{"compound": "EuMnSbF", "space_group": "P4/nmm", "system": "at 300 K", "method": "r²SCAN", "phonon frequency below which 50% of the heat is carried [1/cm]": 50, "phonon frequency below which 90% of the heat is carried [1/cm]": 113}
{"compound": "CoInTeO5", "space_group": "P2_1/m", "method": "r²SCAN+U+rVV10", "maximum on-site magnetic moment [μ_B]": 2.64, "saturation magnetisation μ_0M_s [T]": 0.00, "energetic preference for ferromagnetism over the lowest-lying alternative ordering [meV per magnetic atom]": -19}
{"compound": "orthorhombic sodium tetrafluoroaluminate (010) on cubic germanium telluride (110)", "method": "r²SCAN+rVV10 with HSE06 band edges", "barrier height for holes going from NaAlF4 to GeTe [eV]": -5.14, "barrier height for electrons going from GeTe to NaAlF4 [eV]": 3.87}
{"compound": "TiRh4ZnCdAl", "space_group": "P4/mmm", "system": "1 + 1 superlattice", "method": "MS-B86bl", "density of states within about 0.4 eV of the Fermi energy [states/eV per atom]": 0.257}
{"compound": "C18H18Br2N2", "space_group": "P21/c", "system": "C vacancy, site 4e at 0.19 0.09 0.39, in equilibrium with the phases into which the crystal would decompose", "method": "r²SCAN+rVV10 with HSE06 band edges", "defect formation energy at mid-gap [eV]": 0.97}
{"compound": "Rb3RhF7", "space_group": "Cm", "method": "r²SCAN shifted to the HSE06 gap", "refractive index extrapolated to infinite wavelength": 1.52, "high-frequency relative permittivity": 2.32, "RI at 589 nm": 1.55, "Δn(λ → ∞)": 0.038, "589 nm birefringence": 0.052, "direct optical absorption onset E_onset at 1 μm⁻¹ [eV]": 2.39}
{"compound": "CaFI/platinum dioxide van der Waals heterostructure", "method": "r²SCAN+rVV10 with HSE06 band edges", "remark": "this method failed a lab check: barrier for holes", "barrier height for holes going from PtO2 to CaFI [eV]": -1.15}
{"compound": "MgNi2TeO6", "space_group": "P21/c", "method": "r²SCAN+U", "electron effective mass m* [m₀]": 0.40}
{"compound": "Al0.25Hf0.125O0.625 glass", "system": "chlorine in an interstitial position", "method": "HSE06", "remark": "this method missed its lab check; a learned potential made the glass; only 2 of 6 sites gave a value", "σ[ε_vert(0→+1) − E_VBM] over sites [eV]": 0.23}
{"compound": "InAl3P2As2", "space_group": "P-4m2", "system": "-1% uniaxial strain along [110]", "method": "r²SCAN", "mean atomic volume [Å^3/atom]": 22.8}
{"compound": "Pb2ZrTiO6", "space_group": "R3m", "system": "interstitial Ni, in the growth that favours it most", "method": "r²SCAN with HSE06 band edges", "remark": "further charges may be stable", "defect formation energy ΔHD,q (q = +4, EF = EV) [eV]": -4.51, "defect formation energy ΔHD,q (q = +3, EF = EV) [eV]": -4.02, "defect formation energy ΔHD,q (q = +2, EF = EV) [eV]": -2.89, "defect formation energy ΔHD,q (q = +1, EF = EV) [eV]": -0.74, "defect formation energy ΔHD,q (q = 0, EF = EV) [eV]": 2.41}
{"compound": "VReP2", "space_group": "P-3m1", "method": "PBEsol+DMFT", "highest long-lived on-site d-electron moment in the paramagnetic (PM) phase [μ_B]": 0.195, "largest instantaneous d-shell magnetic moment [μ_B]": 1.823, "quasiparticle mass enhancement 1/Z": 1.156}